We ran HSE06 + spin-orbit coupling on holes in Sb2S3 (P21/c) and found that its Seebeck coefficient S at T = 300 K and doping concentration 1e+18 cm⁻³ is 586 μV K⁻¹, its Seebeck coefficient S at T = 300 K and doping concentration 1e+19 cm⁻³ is 390 μV K⁻¹, its Seebeck coefficient S at T = 300 K and doping concentration 1e+20 cm⁻³ is 206 μV K⁻¹ and its Seebeck coefficient S at T = 300 K and doping concentration 1e+21 cm⁻³ is 69 μV K⁻¹.
When holes in In2CaBa2As4 (C2/m) is calculated with r2SCAN + spin-orbit coupling (remark: The undoped crystal's own electrons and holes change the coefficient by 10 μV/K or more up to 10¹⁹ per cm³ at 600 K and up to 10¹⁹ at 900 K, and the second set's often at heavier doping and lower temperature too. Those values, of which some even have their sign reversed, hang on the gap, and on giving electrons and holes the same relaxation time. r2SCAN usually makes a gap too narrow. HSE06 gives these bands a gap of 0.76 eV), the Seebeck coefficient S at T = 300 K and doping concentration 1e+18 cm⁻³ is 569 μV K⁻¹, the Seebeck coefficient S at T = 300 K and doping concentration 1e+19 cm⁻³ is 372 μV K⁻¹, the Seebeck coefficient S at T = 300 K and doping concentration 1e+20 cm⁻³ is 185 μV K⁻¹ and the Seebeck coefficient S at T = 300 K and doping concentration 1e+21 cm⁻³ is 42 μV K⁻¹.
We ran r2SCAN + spin-orbit coupling on holes in Cu2CsICl2 (P21/m) and found that its Seebeck coefficient S at T = 300 K and doping concentration 1e+18 cm⁻³ is 652 μV K⁻¹, its Seebeck coefficient S at T = 300 K and doping concentration 1e+19 cm⁻³ is 454 μV K⁻¹, its Seebeck coefficient S at T = 300 K and doping concentration 1e+20 cm⁻³ is 259 μV K⁻¹ and its Seebeck coefficient S at T = 300 K and doping concentration 1e+21 cm⁻³ is 77 μV K⁻¹.
We ran r2SCAN + spin-orbit coupling on conduction-band electrons in TiBa2Se4 (P21/m) and found that its Seebeck coefficient S at T = 300 K and doping concentration 1e+18 cm⁻³ is -615 μV K⁻¹, its Seebeck coefficient S at T = 300 K and doping concentration 1e+19 cm⁻³ is -417 μV K⁻¹, its Seebeck coefficient S at T = 300 K and doping concentration 1e+20 cm⁻³ is -220 μV K⁻¹ and its Seebeck coefficient S at T = 300 K and doping concentration 1e+21 cm⁻³ is -44 μV K⁻¹.